crystal  symmetry  theory  result
Nb4Cr5MnFe2  Amm2  DFT (r2SCAN)  electric field gradient (EFG) Vzz at manganese nuclei -1.84 ×10²¹ V/m²; EFG asymmetry parameter η at the Mn site 0.09; absolute value of the nuclear quadrupole coupling constant of manganese 14.7 MHz; highest ν_NQR(Mn) 4.40 MHz; electric field gradient (EFG) Vzz at iron nuclei -2.21 ×10²¹ V/m²; EFG asymmetry parameter η at the Fe site 0.26
La₆P₂NS₃  C2/m  r2SCAN+rVV10  electric field gradient (EFG) Vzz at phosphorus nuclei 0.44 ×10²¹ V/m²; EFG asymmetry parameter η at the P site 0.13; electric field gradient (EFG) Vzz at nitrogen nuclei -0.80 ×10²¹ V/m²; EFG asymmetry parameter η at the N site 0.20; absolute value of the nuclear quadrupole coupling constant of nitrogen 0.396 MHz; highest ν_NQR(N) 0.316 MHz